r2SCAN meta-GGA predicts that Mg3Au4Zn4 (Immm) has a real permittivity ε′ at 633 nm of -24 and an optical dielectric constant (imaginary part, 633 nm) of 16.
Boltzmann equation in r²SCAN predicts that Mn3GeO8 (C2/m) (remark: without scattering by spins) has a κL,max/κL,min at 300 K (r2SCAN, BTE) of 1.64, a lattice thermal conductivity along the least conductive direction at 300 K (BTE, r2SCAN) of 32.57 W/m·K and a r²SCAN-calculated mean κph at 300 K of 41.0 W/m·K.